Calculated properties

GaAl₃As₂P₂ (No. 6), [010] axis strained uniaxially by -3%
functional: HSE06@PBE
calculated minimum vertical band gap: 1.919 eV

Fm-3m BaF2(111) on P-1 HfZrO4(001) [baddeleyite (001)]
functional: r2SCAN+rVV10 with HSE06 band edges
VBO (BaF₂ relative to HfZrO₄): -3.11 eV
CBO (BaF₂ relative to HfZrO₄): 0.352 eV